Calculated properties

Nb3W2Mo (Imma) / DFT-r2SCAN / formation energy per atom -0.07 eV per atom
Sr2Au2Ge3 (Cmcm) / DFT-r2SCAN / CIELAB lightness L* 74 / a* -1 / b* (CIELAB color) -4 / chroma in the CIE L*a*b* colour space 4
NiRh6Ga5 (Immm) / DFT-r2SCAN / N(E_F) 0.26 per eV per atom
Rb5Li8Mg6H8F17 (Cmmm) / the Bethe-Salpeter equation (on r²SCAN's bands) / energy of the first non-dark singlet exciton relative to the lowest singlet 0.000 meV / splitting between the lowest singlet and the lowest bright exciton 0.000 meV
Cs2BaP2O6 (R-3m) / DFT-r2SCAN / d_NN(P–O) 1.54 Å / d_NN(Ba–O) 2.65 Å / d_NN(Cs–O) 3.21 Å
Zn3Te2Se (Cc), interstitial Ar / r²SCAN+rVV10 / binding energy for single-Ar insertion -3.04 eV / relaxation volume of one Ar interstitial 29.3 Å^3 / Ar-induced change in net cell magnetic moment (one atom added) 0.00 μB
In2AlGaN3As (Pm) / PET-OMAD-S (machine-learned potential) / formation energy per atom -0.24 eV per atom
BaLaAgSe2S (Cmcm), S vacancy / DD-RSH-CAM (remark: further charges may be stable) / (+2/+1) thermodynamic transition level above the valence band edge 1.28 eV / (+2/+1) thermodynamic transition level below the conduction band edge 1.33 eV / (+1/0) thermodynamic transition level above the valence band edge 1.37 eV / (+1/0) thermodynamic transition level below the conduction band edge 1.24 eV